| formula | space group | method | remark | result |
|---|---|---|---|---|
| Ga2Mn3Si | Cmmm | r2SCAN meta-GGA | - | volume of the conventional unit cell 154.2 Å³; number of formula units Z 2 |
| C28H24N4O14S6 | P-1 | r2SCAN+rVV10 | - | volume of the unit cell (76 atoms) 779.8 Å³; volume per atom 10.26 Å³ |
| TiAgGa2 | P-6m2 | PET-OMat-S (machine-learned potential) | - | volume of the unit cell (Z = 1) 67.32 Å³ |
| scandium | Fm-3m | PET-MAD-S 1.6 (machine-learned potential) | - | volume of the conventional unit cell (4 atoms) 101.5 Å³; volume per atom 25.38 Å³ |
| NbV2Si | P42/mmc | r2SCAN meta-GGA | - | unit cell volume 113.4 Å³; number of atoms in the cell 8; volume per atom 14.18 Å³ |
| NbSi2Ti | Fm-3m | r2SCAN+rVV10 | - | unit cell volume 243.7 Å³; number of atoms in the cell 16; volume per atom 15.23 Å³ |
| Cl4Cs2F2Pu | C2/m | r2SCAN+rVV10 | - | unit cell volume (Z = 2) 516.1 Å³; volume per atom 28.67 Å³ |
| Ag8Sc2TiZr | I4/mmm | PET-OMat-S (machine-learned potential) | - | unit cell volume 446.6 Å³; number of formula units Z 2 |
| CrPd12 | Im-3 | DFT (PBEsol) | not the ground state | unit-cell volume 384.3 Å³; number of atoms in the cell 26 |
| BaCdO2 | I-42d | DFT (PBE) | - | unit cell volume 309.1 Å³; number of atoms in the cell 16 |
| Ba2Bi2Sr | P-3m1 | PET-OMat-S+D3(BJ) (machine-learned potential) | - | unit cell volume 220.4 Å³; number of formula units Z 1; volume per atom 44.07 Å³ |
| ClErLa2O4 | P4/mmm | DFT (PBEsol) | not the ground state | cell volume (Z = 1) 140.9 Å³; volume per atom 17.61 Å³ |
| ordered Mg0.5Zn0.5LaIn | Immm | PET-MAD-S 1.6 (machine-learned potential) | - | volume of the unit cell (12 atoms) 323.5 Å³ |
| CaCd3O4 | Cmmm | HSE06 hybrid DFT | - | unit cell volume (Z = 2) 210.7 Å³ |
| LaNRh2Si2 | I4/mmm | HSE06 hybrid DFT | - | cell volume V 188.0 Å³; number of atoms in the cell 12 |
| In2N7Sc5 | C2/m | SevenNet-0 (machine-learned potential) | - | volume of the unit cell (Z = 2) 332.0 Å³ |
| ZrSi2 | Cmcm | revPBE+D3 | - | unit cell volume 189.8 Å³; number of formula units Z 4; volume per atom 15.82 Å³ |
| Ir6Pt | C2/m | DFT (PBEsol) | - | conventional cell volume (Z = 2) 198.6 Å³; volume per atom 14.18 Å³ |
| Er2HfS5 | Pnma | HSE06 hybrid DFT | - | conventional cell volume 631.7 Å³; number of formula units Z 4 |
| NbCo2Pt | P4/mmm | DFT (PBEsol) | - | cell volume 51.39 Å³; number of atoms in the cell 4 |
| AlAu2Cu2Ga3Ta16 | I422 | PET-MAD-S 1.6 (machine-learned potential) | - | unit cell volume 811.4 Å³; number of formula units Z 2 |
| HfInTi6 | Amm2 | r2SCAN meta-GGA | - | conventional cell volume (16 atoms) 294.4 Å³; volume per atom 18.40 Å³ |
| copper germanium selenide | Cc | PET-OMat-S (machine-learned potential) | - | conventional cell volume (24 atoms) 535.1 Å³ |
| YMn2Cm2O4NBr2 | P-4m2 | r2SCAN meta-GGA | - | unit cell volume 212.2 Å³; number of atoms in the cell 12; volume per atom 17.68 Å³ |